Computed values

Within r2SCAN meta-GGA, W2N3 (space group Cm, #8) is found to have a W 5d orbital occupancy per atom of 3.8, a centroid of the occupied W 5d PDOS (E_F = 0) of -4.98 eV, a N 2p orbital occupancy per atom of 4.0 and a centroid of the occupied N 2p PDOS (E_F = 0) of -5.15 eV.
Li2TlPuO6 (space group R3, #146) was studied in r2SCAN meta-GGA, where its d_NN(Li–O) equals 1.97 angstrom, its d_NN(Pu–O) equals 2.00 angstrom and its d_NN(Tl–O) equals 2.21 angstrom.
Ba3Ta2O7 (space group Cmmm, #65) was studied in r2SCAN+rVV10, where its Ba 5p orbital occupancy per atom equals 5.9, its centroid of the occupied Ba 5p PDOS (E_F = 0) equals -14.80 eV, its Ta 5d orbital occupancy per atom equals 2.6, its centroid of the occupied Ta 5d PDOS (E_F = 0) equals -6.42 eV, its O 2p orbital occupancy per atom equals 5.0 and its centroid of the occupied O 2p PDOS (E_F = 0) equals -6.11 eV.
Within r2SCAN+U, LaGdCuTiO6 (space group Pc) is found to have a bulk modulus B of 153 GPa.